Simulation summary

formula & space group & method & remark & result \\
\hline
Cu2CaSrO4 & No. 139 & AM05 & - & computed band-gap energy 0.0 eV \\
Pt4SrP6 & No. 15 & r2SCAN + SOC & The undoped crystal's own electrons and holes change the coefficient by 10 μV/K or more up to 10¹⁸ per cm³ at 600 K and up to 10¹⁹ at 900 K, and the second set's often at heavier doping and lower temperature too. Those values, of which some even have their sign reversed, hang on the gap, and on giving electrons and holes the same relaxation time. r2SCAN usually makes a gap too narrow. HSE06 gives these bands a gap of 0.84 eV & intrinsic thermopower at room temperature -225 μV K⁻¹; intrinsic thermopower at 600 K -130 μV K⁻¹; intrinsic thermopower at 900 K -108 μV K⁻¹ \\